GaClBr2 (space group P1) by rVV10 -> volume of the unit cell 214.9 Å³, number of formula units Z 2
VW3B8 (space group P6/mmm) by DFT (PBEsol) -> volume of the unit cell 101.3 Å³, number of atoms in the cell 12
orthorhombic CdMg3O4 (space group Amm2, orthorhombic) by DFT (LDA) -> volume of the unit cell 212.4 Å³, number of formula units Z 2, volume per atom 13.27 Å³
orthorhombic TiCo3Al5 (space group Imm2, orthorhombic) by DFT (PBEsol) -> volume of the unit cell 266.3 Å³, number of atoms in the cell 18
Ta4BC (space group I422) by DFT (PBE) -> volume of the unit cell 160.6 Å³, number of formula units Z 2
orthorhombic NiSnAs (space group Pmn21, orthorhombic) by DFT (r2SCAN) -> volume of the unit cell (6 atoms) 109.7 Å³, volume per atom 18.28 Å³
orthorhombic LaRu2P2 (space group Fmmm, orthorhombic) by r²SCAN-L -> volume of the unit cell 358.0 Å³, number of atoms in the cell 20, volume per atom 17.90 Å³
triclinic GdGe39AsSe32S7 (space group P1, triclinic) by DFT (r2SCAN) -> volume of the unit cell 1976 Å³, number of formula units Z 1